Computed values

P4/nmm LaSF(001) on Pnma YCuS2(100)
functional: r2SCAN+rVV10
work of separation: 0.85 J/m²
shortest distance across: 2.78 Å
interface dipole: -0.31 eV

tetragonal PdHg(110) on orthorhombic Ir2Si(001)
functional: r2SCAN+rVV10
work of separation: 2.66 J/m²
shortest distance across: 2.35 Å
contact potential: -0.47 eV